Calculated properties

Q: What does r2SCAN give for a H_{i} center in Pt3Ge2 (platinum germanide) in #62?
A: The H binding energy (one added atom) is -0.74 eV, the effective volume of one added hydrogen atom is 4.6 Å3 and the net spin moment change of the simulation cell after inserting one hydrogen atom is 0.00 μ_B.